Computed values

| formula | symmetry | case | functional | remark | result | expt. |
|---|---|---|---|---|---|---|
| AgCl | P42/mnm, No. 136 | (110) slab, 17.5 Å thick layer | hybrid DFT (HSE06) | doubtful: the cells may differ in a second way, such as a distortion that only some of them made, so their differences needn't come from the stated change | surface ionization energy 7.31 eV | AgCl (Fm-3m): surface ionisation energy = 7.55 eV (UPS) |
| TbS2 | P21/c, No. 14 | - | DFT (r2SCAN) | - | mean Bader basin volume (Tb) 15.5 Å³; mean Bader basin volume (S) 22.7 Å³ | - |